Within r2SCAN meta-GGA, tetragonal VTa₄C₅ in I4/m, #87 is found to have a net magnetic moment μ of 0.00 Bohr magnetons per atom.
Within r2SCAN meta-GGA, Mn2FeBe in Imm2 is found to have a net magnetic moment μ of 0.00 Bohr magnetons per atom.